DFT results

titanium aluminum tin carbide (Ti4AlSnC2) in P-6m2 | r2SCAN | unit-cell volume: 115.0 Å³ | number of formula units Z: 1
vanadium boride (V3B4) in P-4m2 | r2SCAN | unit-cell volume (7 atoms): 58.94 Å³ | volume per atom: 8.420 Å³
zinc blende MnN | OFR2 | unit-cell volume: 78.72 Å³ | number of atoms in the cell: 8
W-Ni-Be compound WNiBe in Ama2 | r2SCAN | unit-cell volume: 266.9 Å³ | number of formula units Z: 8 | volume per atom: 11.12 Å³
Ta2Pb in I4/mmm | PBEsol | unit-cell volume: 116.6 Å³ | number of formula units Z: 2 | volume per atom: 19.44 Å³
hafnium tin oxide (HfSn2O6) in P42/mnm | r2SCAN | unit-cell volume: 221.0 Å³ | number of formula units Z: 2
C1 Si6 Sn1 in Pm | MACE-MPA-0 (machine-learned potential) | unit-cell volume: 155.2 Å³ | number of atoms in the cell: 8
SrAl2ThO6 in I4/mmm | r2SCAN | unit-cell volume (40 atoms): 431.2 Å³
Cs1 O8 Sc1 Se2 in P-3m1 | HSE06 | unit-cell volume: 232.8 Å³ | number of atoms in the cell: 12 | volume per atom: 19.40 Å³
tantalum titanium tungsten nitride (Ta2TiWN2) in P21/m | SevenNet-0 (machine-learned potential) | unit-cell volume (Z = 2): 152.2 Å³
lithium lanthanum iron oxide (LiLa2FeO6) in R-3 | r2SCAN+rVV10 | unit-cell volume (hexagonal axes): 331.8 Å³ | number of formula units Z: 3 | volume per atom: 11.06 Å³
mercury aluminum sulfide (Hg3Al2S6) in R3 | SevenNet-l3i5 (machine-learned potential) | unit-cell volume (hexagonal axes, Z = 3): 842.1 Å³
scandium indium sulfide (Sc2InS) in R-3m | r2SCAN+D3(BJ)-ATM | unit-cell volume (hexagonal axes): 247.2 Å³ | number of atoms in the cell: 12
C1 Cr1 Nb1 Si1 in R3m | PET-OMat-S (machine-learned potential) | unit-cell volume (hexagonal axes, Z = 3): 151.9 Å³ | volume per atom: 12.66 Å³
Sc-Co-Ag-Ga compound Sc4CoAg2Ga in R-3m | HSE06 | unit-cell volume (hexagonal axes): 445.1 Å³ | number of formula units Z: 3 | volume per atom: 18.54 Å³
titanium niobium carbide (TiNb8C8) in P-31m | PBEsol | unit-cell volume (Z = 1): 195.3 Å³
alpha-PbO2-type ZnF2 | revPBE+D3(BJ) | unit-cell volume (12 atoms): 143.2 Å³
zirconium rhodium silicide (Zr2Rh3Si) in R-3m | PET-OMat-S (machine-learned potential) | unit-cell volume (hexagonal axes, 18 atoms): 290.6 Å³
tantalum manganese phosphide (Ta5Mn4P4) in I4/m | r2SCAN | unit-cell volume: 352.6 Å³ | number of atoms in the cell: 26 | volume per atom: 13.56 Å³
Ta-Nb-Mo-W compound TaNb2Mo2W in C2/m | PBEsol | unit-cell volume (Z = 4): 392.3 Å³
Rh-Ir compound Rh4Ir5 in I4/mmm | r2SCAN | unit-cell volume (Z = 2): 251.5 Å³ | volume per atom: 13.97 Å³
CaLu2O4 in Fd-3m | r2SCAN-L | unit-cell volume (56 atoms): 843.6 Å³ | volume per atom: 15.06 Å³
In-Pb-Bi compound In2PbBi2 in C2/m | HSE06 | unit-cell volume (Z = 4): 599.2 Å³ | volume per atom: 29.96 Å³
tantalum niobium silicide (TaNb2Si2) in P4/mbm | r2SCAN | unit-cell volume: 157.6 Å³ | number of atoms in the cell: 10
monoclinic AlNbO4 | PET-MAD-S 1.6 (machine-learned potential) | unit-cell volume: 282.3 Å³ | number of atoms in the cell: 24
CaMgLa4Zn6 in I4/mmm | r2SCAN | unit-cell volume (24 atoms): 592.5 Å³
B4 Mg1 Si1 in P6/mmm | r2SCAN | unit-cell volume: 53.42 Å³ | number of formula units Z: 1
C1 S1 Sc1 Y1 in P63mc | PBEsol | unit-cell volume: 133.7 Å³ | number of formula units Z: 2
lanthanum zirconium oxide (La2Zr2O7) in P21 | SevenNet-0 (machine-learned potential) | unit-cell volume (44 atoms): 649.6 Å³ | volume per atom: 14.76 Å³
potassium sodium palladium fluoride (KNaPdF4) in Fmm2 | PBE | unit-cell volume (28 atoms): 468.3 Å³
CsOsTeO6 in P4122 | HSE06+D3 | unit-cell volume (Z = 4): 516.6 Å³
aluminum gallium phosphide (AlGaP2) in Pmn21 | LDA | unit-cell volume: 167.2 Å³ | number of formula units Z: 2